Computed values

With r2SCAN+rVV10, we obtain for SrTeS₃ [No. 62] a field gradient Vzz (Sr) of -3.54 ×10²¹ V/m², a field gradient's asymmetry (Sr) of 0.22, a quadrupole coupling size (Sr) of 26.1 MHz, a highest NQR line (Sr) of 4.33 MHz, a field gradient Vzz (Te) of -34.5 ×10²¹ V/m² and a field gradient's asymmetry (Te) of 0.11.
Calculations on C₁₀H₂₀MgO₁₂ [No. 2] with r2SCAN+rVV10 yield a field gradient Vzz (Mg) of 0.77 ×10²¹ V/m², a field gradient's asymmetry (Mg) of 0.34, a quadrupole coupling size (Mg) of 3.72 MHz and a highest NQR line (Mg) of 1.09 MHz.
Calculations on CrCa₂AsO₆ [No. 11] with r2SCAN+U yield a field gradient Vzz (Cr) of -8.34 ×10²¹ V/m², a field gradient's asymmetry (Cr) of 0.01, a quadrupole coupling size (Cr) of 30.2 MHz, a highest NQR line (Cr) of 15.1 MHz, a field gradient Vzz (As) of 12.4 ×10²¹ V/m² and a field gradient's asymmetry (As) of 0.03.
Calculations on CuPdCa₄ [No. 15] with r²SCAN yield a field gradient Vzz (Pd) of -6.87 ×10²¹ V/m², a field gradient's asymmetry (Pd) of 0.65, a quadrupole coupling size (Pd) of 110 MHz, a highest NQR line (Pd) of 30.7 MHz, a field gradient Vzz (Cu) of 1.98 ×10²¹ V/m² and a field gradient's asymmetry (Cu) of 0.13.
Calculations on PtC₁₀N₂H₁₀Cl₄ [No. 12] with r2SCAN+rVV10 yield a field gradient Vzz (N) of 1.71 ×10²¹ V/m², a field gradient's asymmetry (N) of 0.16, a quadrupole coupling size (N) of 0.844 MHz, a highest NQR line (N) of 0.667 MHz, a field gradient Vzz (Cl) of 18.7 ×10²¹ V/m² and a field gradient's asymmetry (Cl) of 0.05.
Calculations on ZnBiCsTe₃ [No. 63] with r2SCAN+rVV10 yield a field gradient Vzz (Cs) of 3.88 ×10²¹ V/m², a field gradient's asymmetry (Cs) of 0.32, a quadrupole coupling size (Cs) of 0.322 MHz, a highest NQR line (Cs) of 0.068 MHz, a field gradient Vzz (Bi) of 15.6 ×10²¹ V/m² and a field gradient's asymmetry (Bi) of 0.03.
With r²SCAN, we obtain for Cu₂PtSr [No. 59] a field gradient Vzz (Sr) of -5.28 ×10²¹ V/m², a field gradient's asymmetry (Sr) of 0.79, a quadrupole coupling size (Sr) of 38.9 MHz, a highest NQR line (Sr) of 6.15 MHz, a field gradient Vzz (Cu) of 6.18 ×10²¹ V/m² and a field gradient's asymmetry (Cu) of 0.06.
With r²SCAN, we obtain for Co₁₂Fe₅La₂ [No. 166] a field gradient Vzz (La) of 5.91 ×10²¹ V/m², a field gradient's asymmetry (La) of 0.00, a quadrupole coupling size (La) of 29.4 MHz and a highest NQR line (La) of 6.30 MHz.
Calculations on IrRhSrP₂ [No. 154] with r²SCAN yield a field gradient Vzz (P) of -2.58 ×10²¹ V/m² and a field gradient's asymmetry (P) of 0.39.
Calculations on Ti₂C [No. 60] with r²SCAN yield a field gradient Vzz (Ti) of 7.09 ×10²¹ V/m², a field gradient's asymmetry (Ti) of 0.87, a quadrupole coupling size (Ti) of 42.3 MHz, a highest NQR line (Ti) of 8.34 MHz, a field gradient Vzz (C) of -0.42 ×10²¹ V/m² and a field gradient's asymmetry (C) of 0.64.
Calculations on Pu₃Cr₂N₆ [No. 139] with r²SCAN yield a field gradient Vzz (Cr) of 6.10 ×10²¹ V/m², a field gradient's asymmetry (Cr) of 0.00, a quadrupole coupling size (Cr) of 22.1 MHz and a highest NQR line (Cr) of 11.1 MHz.
With r²SCAN, we obtain for Zr₂ULi₂S₆ [No. 12] a field gradient Vzz (Li) of 0.03 ×10²¹ V/m², a field gradient Vzz (Zr) of -1.28 ×10²¹ V/m², a field gradient's asymmetry (Zr) of 0.96, a quadrupole coupling size (Zr) of 5.45 MHz and a highest NQR line (Zr) of 1.45 MHz.
Calculations on ZnRh₂Mn [No. 123] with r²SCAN yield a field gradient Vzz (Mn) of -0.15 ×10²¹ V/m², a field gradient's asymmetry (Mn) of 0.89, a quadrupole coupling size (Mn) of 1.16 MHz, a highest NQR line (Mn) of 0.313 MHz, a field gradient Vzz (Rh) of -1.46 ×10²¹ V/m² and a field gradient's asymmetry (Rh) of 0.96.
With r²SCAN, we obtain for RuSrGe₃ [No. 107] a field gradient Vzz (Sr) of 1.37 ×10²¹ V/m², a field gradient's asymmetry (Sr) of 0.00, a quadrupole coupling size (Sr) of 10.1 MHz, a highest NQR line (Sr) of 1.69 MHz, a field gradient Vzz (Ru) of 3.31 ×10²¹ V/m² and a field gradient's asymmetry (Ru) of 0.00.
Calculations on IrBa₂Si [No. 164] with r²SCAN yield a field gradient Vzz (Ba) of 16.1 ×10²¹ V/m², a field gradient's asymmetry (Ba) of 0.00, a quadrupole coupling size (Ba) of 91.7 MHz, a highest NQR line (Ba) of 45.8 MHz, a field gradient Vzz (Si) of -7.15 ×10²¹ V/m² and a field gradient's asymmetry (Si) of 0.00.
With r²SCAN, we obtain for Al₃Pd₂Mg [No. 191] a field gradient Vzz (Pd) of 3.82 ×10²¹ V/m², a field gradient's asymmetry (Pd) of 0.69, a quadrupole coupling size (Pd) of 60.9 MHz and a highest NQR line (Pd) of 17.0 MHz.